DFT results

According to PBE+D3, RbInS<sub>2</sub> in C2/c, #15 has a cell volume V (64 atoms) of 1898 Å³.
According to r2SCAN, SrPd<sub>2</sub>SnP in I4mm, #107 has a unit-cell volume (Z = 2) of 206.5 Å³.
At the PBEsol level, ordered Cd<sub>0.5</sub>Zn<sub>0.5</sub>Se in Pmc2<sub>1</sub>, #26 shows a cell volume V of 200.8 Å³ and a number of atoms in the cell of 8.
According to r²SCAN+rVV10, SnP<sub>2</sub>S<sub>6</sub> in Cc, #9 has a unit-cell volume (36 atoms) of 874.1 Å³ and a volume per atom of 24.28 Å³.